DFT results

Formula  Space group  Case  Method  Optical absorption coefficient at 193 nm (HSE06 bands) [per μm]  Independent-particle optical dielectric constant from the HSE06 band structure
Al$_{4}$GeSiTe$_{2}$  #121  wavelength: 193  HSE06 with independent particles  161.62  9.17